DFT results

ordered Ta$_{0.8}$Nb$_{0.2}$C in C2/m by r2SCAN -> volume of the conventional unit cell 223.4 Å³, number of atoms in the cell 20
Au1 Sn1 Sr1 in P6$_{3}$/mmc by OFR2 -> cell volume (Z = 2) 163.4 Å³
CaIrO3-type zinc metagermanate by PBEsol -> volume of the conventional unit cell (20 atoms) 187.1 Å³
Ge1 Sb4 Sn1 Te8 in Cm by rev-vdW-DF2 -> unit-cell volume 896.1 Å³, number of formula units Z 2
Ga5AlNAs5 in Pm by GFN1-xTB (tight binding) -> volume of the conventional unit cell 257.6 Å³, number of atoms in the cell 12
delafossite copper scandium oxide in R$\bar{3}$m by r²SCAN+U+rVV10 -> cell volume V (hexagonal axes) 151.7 Å³, number of atoms in the cell 12
Ag1 Cd2 Cu3 Ge2 Te8 in C2 by r2SCAN -> unit cell volume 939.6 Å³, number of atoms in the cell 32
Ir1 Sb1 V6 in Pm$\bar{3}$ by r2SCAN -> volume of the conventional unit cell (8 atoms) 113.3 Å³
Cu1 In1 Mg2 S4 in I$\bar{4}$2m by r2SCAN -> cell volume 351.8 Å³, number of formula units Z 2
C$_{8}$H$_{16}$HgMnN$_{12}$S$_{8}$ in I$\bar{4}$ by r²SCAN+rVV10 -> unit cell volume (92 atoms) 1203 Å³
lanthanum yttrium oxide (LaYO$_{3}$) in P2$_{1}$/m by PBE -> unit cell volume 151.6 Å³, number of formula units Z 2
Al5 Sr1 Zn2 in Immm by PET-OMAD-S (machine-learned potential) -> volume of the conventional unit cell 302.0 Å³, number of formula units Z 2, volume per atom 18.87 Å³